{"formula": "MnGa3", "sg": "P42/mnm", "xc": "PBEsol+DMFT", "calculated bandgap [eV]": 0.0}
{"formula": "Ba2 H6 Zn1", "sg": "P-3m1, no. 164", "xc": "PBEsol", "calculated bandgap [eV]": 1.3}
{"formula": "La2Zn5Al3", "sg": "P-4m2", "case": "at 3 GPa", "xc": "HSE06", "calculated bandgap [eV]": 0.0}
{"formula": "Ga1 O1 Zr3", "sg": "Cmcm, no. 63", "xc": "r2SCAN", "calculated bandgap [eV]": 0.0}